Simulation summary

| Formula | Space group | Method | Remark | Result |
|---|---|---|---|---|
| Co4NiPd3Si4 | I-42m | HSE12 | doubtful | unit cell volume (Z = 2) 332.3 Å³; volume per atom 13.85 Å³ |
| SSe2 | C2 | rev-vdW-DF2 | doubtful: it relaxed to a cell whose proportions differ from the given one's by over 8% | unit cell volume 147.2 Å³; number of formula units Z 2 |
| Ni3B | I-42m | MACE-MPA-0 (machine-learned potential) | - | unit cell volume (32 atoms) 298.5 Å³; volume per atom 9.329 Å³ |
| In7P2As5 | R3m | PET-OMAD-S (machine-learned potential) | - | unit cell volume (hexagonal axes, Z = 3) 1151 Å³ |
| AsIrTe | P2_13 | r2SCAN | - | unit cell volume (12 atoms) 238.8 Å³ |
| Al3As5B2 | R3m | HSE06 | - | unit cell volume (hexagonal axes, Z = 3) 575.0 Å³; volume per atom 19.17 Å³ |
| OTa | P4/nmm | PBEsol | - | unit cell volume (Z = 2) 45.08 Å³ |
| Se3Sn2 | R-3m | rev-vdW-DF2 | - | unit cell volume (hexagonal axes) 390.9 Å³; number of atoms in the cell 15 |
| Co2FeNi | P4/mmm | SevenNet-0 (machine-learned potential) | - | unit cell volume 40.60 Å³; number of atoms in the cell 4 |
| Bi2SSb2Se3Te2 | Pm | PBE+D3(BJ) | - | unit cell volume (10 atoms) 283.9 Å³; volume per atom 28.39 Å³ |
| LiBeAsO3 | P-1 | HSE06 | - | unit cell volume (Z = 2) 149.9 Å³ |
| BEr2Ir6 | Fm-3m | PBE | - | unit cell volume 553.7 Å³; number of formula units Z 4 |
| NaRhSe2 | R-3m | LDA | - | unit cell volume (hexagonal axes) 236.2 Å³; number of formula units Z 3 |
| Al2NP | Pmn2_1 | PET-OMAD-S (machine-learned potential) | - | unit cell volume 116.5 Å³; number of atoms in the cell 8 |
| CaCl2-type Br2Ca | - | HSEsol | - | unit cell volume 193.0 Å³; number of formula units Z 2; volume per atom 32.17 Å³ |
| AlCuHg2S4 | I-4 | r2SCAN | - | unit cell volume 349.0 Å³; number of formula units Z 2 |